Formula, Symmetry, Functional, Computed electronic band gap [eV]
CsLaO12P4, P2_1, vdW-DF2, 4.79